formula  symmetry  method  remark  result
AgNiTi$_2$  P4mm, no. 99  DFT (LDA)  -  volume of the unit cell 57.09 Å³; number of formula units Z 1
YFe3  R-3m  DFT-PBE  -  volume of the unit cell (hexagonal axes) 544.2 Å³; number of formula units Z 9; volume per atom 15.12 Å³
PdGeS$_4$  P2/m, no. 10  DFT (LDA)  doubtful: it relaxed to a cell whose proportions differ from the given one's by over 8%  volume of the unit cell 102.5 Å³; number of formula units Z 1
ε-iron monosilicide  P2$_1$3, no. 198  DFT-r2SCAN  -  volume of the unit cell (8 atoms) 87.84 Å³
ordered Ga$_{0.25}$Al$_{0.75}$N  P-4m2, no. 115  BLYP  -  volume of the unit cell 90.30 Å³; number of atoms in the cell 8
PtIrSi  F-43m, no. 216  PET-OMAD-S (machine-learned potential)  -  volume of the unit cell (Z = 4) 176.9 Å³
SnGe$_2$Se$_2$Te  P3m1, no. 156  CHGNet 0.3.0 (machine-learned potential)  -  volume of the unit cell (Z = 1) 158.4 Å³
Fe2Co2PtNi  P4mm  SevenNet-0 (machine-learned potential)  -  volume of the unit cell 72.77 Å³; number of formula units Z 1